Computed values

compound & symmetry & method & result \\
\hline
Li3Nb4O7F & P63mc & HSE06 hybrid DFT & conventional cell volume (30 atoms) 306.9 Å³ \\
Mg4HgS4Te & Cm & MACE-MPA-0 (machine-learned potential) & conventional cell volume 515.5 Å³; number of atoms in the cell 20 \\
Al$_{2}$HfN$_{2}$ & R$\bar{3}$m, No. 166 & BEEF-vdW & conventional cell volume (hexagonal axes) 173.0 Å³; number of atoms in the cell 15 \\
MoP & Cmcm & SevenNet-l3i5 (machine-learned potential) & conventional cell volume 125.7 Å³; number of formula units Z 4 \\
GaInSe$_{3}$ & Cc, No. 9 & DFT (PBEsol) & conventional cell volume 529.0 Å³; number of atoms in the cell 20; volume per atom 26.45 Å³ \\
PbGeO4 & Pnc2 & PET-MAD-S 1.6 (machine-learned potential) & conventional cell volume 136.8 Å³; number of atoms in the cell 12 \\
NiV2S6 & C2/m & rev-vdW-DF2 & conventional cell volume (18 atoms) 295.8 Å³ \\
As$_{4}$CsN$_{3}$O$_{6}$ & P6/mmm, No. 191 & rev-vdW-DF2 & conventional cell volume (14 atoms) 246.0 Å³ \\
Os2NBr8 & C2/m & rev-vdW-DF2 & conventional cell volume (22 atoms) 640.6 Å³; volume per atom 29.12 Å³ \\
C4Cl3CoO4Ge & R3 & DFT-LDA & conventional cell volume (hexagonal axes, Z = 3) 676.6 Å³; volume per atom 17.35 Å³ \\
Cu2SnSb & P-6m2 & DFT (PBEsol) & conventional cell volume (4 atoms) 74.47 Å³; volume per atom 18.62 Å³ \\
Mg$_{3}$Se$_{5}$TeZn$_{3}$ & P3m1, No. 156 & DFT (PBEsol) & conventional cell volume 302.7 Å³; number of atoms in the cell 12; volume per atom 25.23 Å³ \\
Hg$_{7}$Mg$_{8}$TcTe$_{16}$ & R3m, No. 160 & r2SCAN+rVV10 & conventional cell volume (hexagonal axes) 3257 Å³; number of atoms in the cell 96 \\
BiCu$_{2}$Te$_{2}$ & P6$_{3}$/mmc, No. 194 & r2SCAN+rVV10 & conventional cell volume 238.2 Å³; number of atoms in the cell 10 \\
CoPt3 & P4/nmm & SevenNet-0 (machine-learned potential) & conventional cell volume 117.7 Å³; number of atoms in the cell 8 \\
B-Nb$_{2}$O$_{5}$ & - & r2SCAN meta-GGA & conventional cell volume (Z = 4) 338.0 Å³ \\
In2Hf4N3 & P-3m1 & r2SCAN meta-GGA & conventional cell volume 137.7 Å³; number of formula units Z 1 \\
TiNiSi4 & R-3m & r2SCAN meta-GGA & conventional cell volume (hexagonal axes, Z = 3) 263.0 Å³ \\
chalcopyrite CuInTe$_{2}$ & - & PBEsol+D3(BJ) & conventional cell volume (16 atoms) 454.1 Å³ \\
MgN$_{2}$Zr & R$\bar{3}$m, No. 166 & HSE06 hybrid DFT & conventional cell volume (hexagonal axes) 136.4 Å³; number of atoms in the cell 12; volume per atom 11.37 Å³ \\
Al$_{2}$N$_{2}$O$_{2}$Si & P2/m, No. 10 & r2SCAN meta-GGA & conventional cell volume (14 atoms) 158.9 Å³ \\
Ni$_{5}$Rh$_{4}$ & I4/mmm, No. 139 & r2SCAN meta-GGA & conventional cell volume 220.3 Å³; number of atoms in the cell 18 \\
Br$_{2}$Cl$_{2}$CsOV & C2, No. 5 & PET-OMAD-S (machine-learned potential) & conventional cell volume (Z = 2) 405.2 Å³; volume per atom 28.94 Å³ \\
As$_{2}$GeLi$_{2}$MgMn$_{3}$ & P4/nmm, No. 129 & r2SCAN meta-GGA & conventional cell volume (18 atoms) 312.8 Å³; volume per atom 17.38 Å³ \\
AlAs$_{2}$Hf$_{4}$Zr$_{2}$ & Amm2, No. 38 & DFT (PBEsol) & conventional cell volume 347.4 Å³; number of formula units Z 2; volume per atom 19.30 Å³ \\
WTi2Si3 & Amm2 & r2SCAN meta-GGA & conventional cell volume 171.8 Å³; number of formula units Z 2 \\
CdHg4Se5 & I-4m2 & DFT (PBEsol) & conventional cell volume 574.0 Å³; number of formula units Z 2 \\
Br$_{4}$Li$_{2}$Mn & I$\bar{4}$, No. 82 & r2SCAN+U & conventional cell volume 398.7 Å³; number of formula units Z 2 \\
Sc2B3 & R-3m & r2SCAN meta-GGA & conventional cell volume (hexagonal axes) 346.2 Å³; number of atoms in the cell 30 \\
WCuB & Cmcm & DFT (PBE) & conventional cell volume (Z = 4) 133.4 Å³; volume per atom 11.12 Å³ \\
As$_{2}$O$_{3}$ & P2$_{1}$, No. 4 & r2SCAN+rVV10 & conventional cell volume 319.0 Å³; number of formula units Z 4 \\
Ba3B16O8 & C2 & r2SCAN meta-GGA & conventional cell volume (54 atoms) 590.8 Å³ \\